Calculated properties

DFT (r2SCAN) run on Y4Mg3Bi (space group R-3m) finished: hyperbolic spectral bandwidth Δ(ħω) = 0.00 eV, mean imaginary dielectric constant ε₂ due to interband transitions at wavelengths of 800 to 2500 nm = 31
DFT (r2SCAN) run on La₂Ni₅Zn₅ (space group Pmmm) finished: hyperbolic spectral bandwidth Δ(ħω) = 0.00 eV, mean imaginary dielectric constant ε₂ due to interband transitions at wavelengths of 800 to 2500 nm = 37